DFT results

Within r2SCAN, Sr2Cu5F14 (space group C2/c, No. 15) is found to have a G of 12.3 GPa, a Young's modulus of 34.9 GPa, a Poisson's coefficient ν of 0.41, a crystal density of 4.86 g/cm^3, an incompressibility K of 65.6 GPa and a universal anisotropy factor AU of 27.
Within LAK, CeZrS4 (space group P4/mmm, No. 123) ((1,1) superlattice) is found to have a volume of 23 Å³ per atom.
Within r2SCAN, NaScB14 (space group Imma, No. 74) is found to have an effective mass of electrons along the crystallographic a axis of 0.23 mₑ, a me*[010] of 0.39 mₑ and a conduction-band effective mass along c of 0.79 mₑ.
NaAgFeF6 (space group P4_2nm, No. 102) was studied in r2SCAN+U, where its EFG tensor eigenvalue Vzz for Na equals -1.00 ×10²¹ V/m², its η of the EFG at Na equals 0.46, its magnitude of the Na quadrupole coupling constant equals 2.52 MHz, its highest Na NQR frequency equals 1.30 MHz, its EFG tensor eigenvalue Vzz for Ag equals 25.9 ×10²¹ V/m² and its η of the EFG at Ag equals 0.18.